Calculated properties

According to HSE06, a native oxygen interstitial in amorphous Sn₀.₃₃₃₃O₀.₆₆₆₇ (remark: this method missed its lab check; a learned potential made the glass; only 3 of 6 sites gave a value; often inside a band) has a 1σ site-to-site variation in the vertical trap level above EV, charge state change +1 to 0 of 0.36 eV.